First-principles data

RPBE run on MgCuGa [Amm2] (remark: −1.94 eV on another face) finished: sulfur adsorption energy calculated with the RPBE functional = -1.584 eV